orthorhombic Au6KRb5 (Immm, #71)
functional: r²SCAN
unit cell volume (24 atoms): 807.6 Å³
volume per atom: 33.65 Å³

monoclinic Au2La6PN (P21/c, #14)
functional: r²SCAN+rVV10
unit cell volume (Z = 2): 560.6 Å³

orthorhombic TaSi2 (Cmcm, #63)
functional: r²SCAN+rVV10
unit cell volume (12 atoms): 177.9 Å³

orthorhombic GeSi2O6 (C222, #21)
functional: rigid-ion Morse (force field)
unit cell volume (Z = 2): 268.0 Å³

Be4TeS7 (F-43m)
functional: PBE+D3(BJ)
unit cell volume: 937.1 Å³
number of formula units Z: 4

HfZrTi2O8 (I-4m2)
functional: MACE-MPA-0 (machine-learned potential)
unit cell volume: 301.0 Å³
number of formula units Z: 2

monoclinic Al2InSe3 (C2/m, #12)
functional: rev-vdW-DF2
unit cell volume (24 atoms): 642.1 Å³

rhombohedral AlGaP2 (R3m, #160)
functional: PBE
unit cell volume (hexagonal axes): 254.6 Å³
number of atoms in the cell: 12

monoclinic SnBaS2 (P21/c, #14)
functional: RPBE
remark: it relaxed far from the starting structure
unit cell volume (16 atoms): 524.8 Å³
volume per atom: 32.80 Å³

monoclinic Pd2PtCoSi4 (Pm, #6)
functional: PBEsol
unit cell volume (8 atoms): 110.4 Å³

rhombohedral Bi2O2Te (R-3m, #166)
functional: PBE+D3(BJ)
unit cell volume (hexagonal axes): 322.9 Å³
number of formula units Z: 3

CoMg2 (P-3m1)
functional: PBEsol
unit cell volume (Z = 1): 49.60 Å³

trigonal PtAs (P-3m1, #164)
functional: PBEsol
unit cell volume (Z = 2): 76.64 Å³
volume per atom: 19.16 Å³

cubic SnPtMgLi (F-43m, #216)
functional: LDA
unit cell volume (16 atoms): 256.1 Å³
volume per atom: 16.00 Å³

trigonal MnSb2Se4 (P-3m1, #164)
functional: r²SCAN+rVV10
unit cell volume (14 atoms): 373.7 Å³

monoclinic Mn3Tm3C (P21/c, #14)
functional: PBE
unit cell volume (28 atoms): 536.2 Å³

Ge2BiSbTe5 (R3m)
functional: LDA
unit cell volume (hexagonal axes): 794.6 Å³
number of atoms in the cell: 27

MgZn (P63/mmc)
functional: PET-OMAD-S (machine-learned potential)
unit cell volume: 209.1 Å³
number of formula units Z: 6

orthorhombic Mo14NbTa (Cmmm, #65)
functional: MACE-MPA-0 (machine-learned potential)
unit cell volume (32 atoms): 511.9 Å³
volume per atom: 16.00 Å³

tetragonal La3SiN4 (I4/mcm, #140)
functional: r²SCAN
unit cell volume: 506.2 Å³
number of atoms in the cell: 32

monoclinic Na4P2Se6 (C2/m, #12)
functional: r²SCAN+rVV10
unit cell volume: 606.7 Å³
number of atoms in the cell: 24

orthorhombic Zn3BeSeTeS2 (Pmm2, #25)
functional: PET-OMat-S (machine-learned potential)
unit cell volume: 172.3 Å³
number of atoms in the cell: 8

trigonal GaZn2Pt2 (P-3m1, #164)
functional: SevenNet-0 (machine-learned potential)
unit cell volume (5 atoms): 83.55 Å³
volume per atom: 16.71 Å³

cubic Rb2SiF6 (Fm-3m, #225)
functional: PET-MAD-S 1.6 (machine-learned potential)
unit cell volume (36 atoms): 593.9 Å³

orthorhombic PdY3 (Pnma, #62)
functional: r²SCAN
unit cell volume: 452.5 Å³
number of atoms in the cell: 16

monoclinic NiPd3Ge4 (Pm, #6)
functional: RPBE
unit cell volume: 130.5 Å³
number of formula units Z: 1

orthorhombic ZnMgO2 (Pmmn, #59)
functional: rigid-ion Morse (force field)
unit cell volume: 74.30 Å³
number of formula units Z: 2
volume per atom: 9.288 Å³

tetragonal Cr2CaSr4O6S2 (P-4m2, #115)
functional: r²SCAN
unit cell volume: 251.1 Å³
number of atoms in the cell: 15
volume per atom: 16.74 Å³

hexagonal ZnK6Se4 (P63mc, #186)
functional: PBE
unit cell volume (Z = 2): 734.0 Å³

tetragonal La2PTe (P4/mmm, #123)
functional: optB88-vdW
unit cell volume (Z = 1): 124.9 Å³
volume per atom: 31.23 Å³

rhombohedral Zr3HfCl8 (R3m, #160)
functional: SevenNet-0+D3(BJ) (machine-learned potential)
unit cell volume (hexagonal axes, 36 atoms): 766.3 Å³

tetragonal Pt4Ru2Sc3Zr3 (I4/mmm, #139)
functional: HSE06
unit cell volume: 424.6 Å³
number of formula units Z: 2